Computed values

Q: What does r2SCANh give for antimony pentoxide (Sb₂O₅) (space group C2/c)?
A: The net moment per formula unit is 0.00 μB.

Task: estimate the DFT-r2SCAN result for CsK2NaGe2Si2 (space group Pnma).
Answer: total spin moment 0.00 μB/formula unit